DFT results

| compound | symmetry | functional | result |
|---|---|---|---|
| TmNiGe | P6_3/mmc, #194 | SevenNet-l3i5 (machine-learned potential) | cell volume V (6 atoms) 106.7 Å³ |
| Pd2Au3 | Cmcm, #63 | r²SCAN | cell volume V (20 atoms) 329.8 Å³ |
| simple cubic Bi | - | r2SCAN+rVV10 | cell volume V 33.81 Å³; number of atoms in the cell 1 |
| Ag4Au5Cu | P2/m | GGA-PBEsol | cell volume V 163.0 Å³; number of atoms in the cell 10; volume per atom 16.30 Å³ |
| Tl2ZnI2Cl2 | P2_1, #4 | GGA-PBE | cell volume V 523.7 Å³; number of formula units Z 2; volume per atom 37.41 Å³ |
| diaspore (HAlO2) | - | rSCAN | cell volume V 116.3 Å³; number of formula units Z 4 |
| CaPt3O6 | Immm, #71 | r²SCAN | cell volume V 463.2 Å³; number of formula units Z 4 |
| Ga31ZrO48 | Cm | r²SCAN | cell volume V 1704 Å³; number of formula units Z 2; volume per atom 10.65 Å³ |